When the Ti 2p core level of rock-salt TiC (Fm-3m) (reference: titanium, in space group 194) is calculated with r2SCAN meta-GGA, the binding energy from the Fermi level is 454.22 eV, the binding energy shift is 0.42 eV, the initial state part of the shift is -0.22 eV and the screening part of the shift is 0.64 eV. We ran r2SCAN meta-GGA on the Zr 3d core level of Zr₅Te₄ (I4/m) (reference: zirconium, in space group 194) and found that its binding energy from the Fermi level is 178.91 eV, its binding energy shift is 0.11 eV, its initial state part of the shift is 0.20 eV and its screening part of the shift is -0.09 eV. When the Si 2p core level of Fe3Si (Fm-3m) (reference: silicon, in space group 227) is calculated with r2SCAN meta-GGA, the binding energy from the Fermi level is 99.31 eV, the binding energy shift is 0.52 eV, the initial state part of the shift is 0.69 eV and the screening part of the shift is -0.17 eV. We ran r2SCAN meta-GGA on the N 1s core level of Ti₄ON₃ (Pm3̄m) (reference: TiN, in space group 225) and found that its binding energy from the Fermi level is 397.28 eV, its binding energy shift is 0.11 eV, its initial state part of the shift is 0.13 eV and its screening part of the shift is -0.01 eV. When the Si 2p core level of Mn₂NdSi₂ (I4/mmm) (reference: silicon, in space group 227) is calculated with r2SCAN meta-GGA, the binding energy from the Fermi level is 98.46 eV, the binding energy shift is -0.33 eV, the initial state part of the shift is 0.03 eV and the screening part of the shift is -0.36 eV. When the Si 2p core level of Heusler MnFe₂Si (reference: silicon, in space group 227) is calculated with r2SCAN meta-GGA, the binding energy from the Fermi level is 99.09 eV, the binding energy shift is 0.30 eV, the initial state part of the shift is 0.36 eV and the screening part of the shift is -0.06 eV. We ran HSE06 hybrid DFT on the O 1s core level of niobium monoxide (Pm3̄m) and found that its binding energy from the Fermi level is 531.14 eV. When the Se 3d core level of SnHgCu₂Se₂S₂ (C2) (reference: 2H-NbSe2, in space group 194) is calculated with r2SCAN meta-GGA, the binding energy from the Fermi level is 54.11 eV, the binding energy shift is 1.01 eV, the initial state part of the shift is 0.89 eV and the screening part of the shift is 0.12 eV. When the Al 2p core level of AlTa₂C MAX phase (P6₃/mmc) (reference: aluminium, in space group 225) is calculated with r2SCAN meta-GGA, the binding energy from the Fermi level is 72.39 eV, the binding energy shift is -0.31 eV, the initial state part of the shift is -0.61 eV and the screening part of the shift is 0.30 eV. We ran r2SCAN meta-GGA on the Se 3d core level of BaVSe2S (Amm2) (reference: 2H-NbSe2, in space group 194) and found that its binding energy from the Fermi level is 52.62 eV, its binding energy shift is -0.48 eV, its initial state part of the shift is -0.37 eV and its screening part of the shift is -0.12 eV. When the Si 2p core level of Au₄LaSi₂ (Cmmm) (reference: silicon, in space group 227) is calculated with r2SCAN meta-GGA, the binding energy from the Fermi level is 99.42 eV, the binding energy shift is 0.63 eV, the initial state part of the shift is 1.11 eV and the screening part of the shift is -0.48 eV. We ran HSE06 hybrid DFT on the Nb 3d5/2 core level of Nb₃Te (Pm3̄n) and found that its binding energy from the Fermi level is 201.84 eV. We ran r2SCAN meta-GGA on the Rh 3d core level of ThRhAl (P-62m) (reference: rhodium, in space group 225) and found that its binding energy from the Fermi level is 307.18 eV, its binding energy shift is -0.02 eV, its initial state part of the shift is -0.43 eV and its screening part of the shift is 0.41 eV. We ran HSE06 hybrid DFT on the Ba 3d5/2 core level of BaZn2 (C2/c) and found that its binding energy from the Fermi level is 775.71 eV. When the Al 2p core level of Al₄Co₂HfSc (Amm2) (reference: aluminium, in space group 225) is calculated with r2SCAN meta-GGA, the binding energy from the Fermi level is 71.50 eV, the binding energy shift is -1.20 eV, the initial state part of the shift is -1.42 eV and the screening part of the shift is 0.22 eV. We ran r2SCAN meta-GGA on the Se 3d core level of Nb₃NiSe₆ (P6₃22) (reference: 2H-NbSe2, in space group 194) and found that its binding energy from the Fermi level is 53.71 eV, its binding energy shift is 0.61 eV, its initial state part of the shift is 0.48 eV and its screening part of the shift is 0.13 eV. We ran r2SCAN meta-GGA on the Y 3d core level of Cu₄NiY (P6̄m2) (reference: yttrium, in space group 194) and found that its binding energy from the Fermi level is 156.06 eV, its binding energy shift is 0.26 eV, its initial state part of the shift is -0.07 eV and its screening part of the shift is 0.33 eV. When the Mn 2p core level of low-temperature Al₁₁Mn₄ (reference: ferromagnetic MnP, in space group 62) is calculated with r2SCAN meta-GGA, the binding energy from the Fermi level is 638.30 eV, the binding energy shift is -0.40 eV, the initial state part of the shift is -0.55 eV and the screening part of the shift is 0.15 eV. We ran r2SCAN meta-GGA on the Ta 4f core level of C14 Mn₂Ta (reference: tantalum, in space group 229) and found that its binding energy from the Fermi level is 22.38 eV, its binding energy shift is 0.78 eV, its initial state part of the shift is 0.81 eV and its screening part of the shift is -0.03 eV. We ran r2SCAN meta-GGA on the Ge 3d core level of Ti₆Ge₅ (Ibam) (reference: germanium, in space group 227) and found that its binding energy from the Fermi level is 28.40 eV, its binding energy shift is -0.96 eV, its initial state part of the shift is -0.68 eV and its screening part of the shift is -0.28 eV.